orthorhombic Nb3MoCo2 (space group Fmm2) by r²SCAN => ΔE_f -0.04 eV/atom